Calculated properties

[r2SCAN meta-GGA] La3MgRh8 [R3m]: interband part of Im ε(ω) at a photon energy of 0.5 eV = 75, interband part of Im ε(ω) at a photon energy of 0.75 eV = 67, interband part of Im ε(ω) at a photon energy of 1 eV = 65, interband part of Im ε(ω) at a photon energy of 1.25 eV = 43, interband part of Im ε(ω) at a photon energy of 1.5 eV = 35, interband part of Im ε(ω) at a photon energy of 2 eV = 22
[r2SCAN meta-GGA] orthorhombic Nb₇Mo₅ [Cmmm, orthorhombic]: ρλ along the worst axis = 9.15 ×10⁻¹⁶ Ω m²
[r²SCAN+rVV10] orthorhombic Cs₂MgGeTe₄(001) slab [Fddd, orthorhombic]: E_vac − E_VBM = 4.56 eV
[r²SCAN+U] rhombohedral Mn₂FeNbO₆ [R3, rhombohedral]: Mn RMS displacement per axis at 298 K = 0.082 Å, Fe RMS displacement per axis at 298 K = 0.069 Å, Nb RMS displacement per axis at 298 K = 0.063 Å, O RMS displacement per axis at 298 K = 0.080 Å